Simulation summary

Task: estimate the DFT-HSE06 result for Al4P2AsSb (Pmm2).
Answer: unit cell volume (8 atoms) 184.7 Å³ and volume per atom 23.08 Å³

Task: estimate the SevenNet-0 (machine-learned potential) result for Ruddlesden-Popper SnSr2O4 (I4/mmm).
Answer: unit cell volume (14 atoms) 215.5 Å³ and volume per atom 15.39 Å³